Q: What does r2SCAN0 give for the strontium zirconium molybdenum oxide Sr8Zr7MoO24 (space group P-1)?
A: The total spin moment is 0.00 μB per formula unit.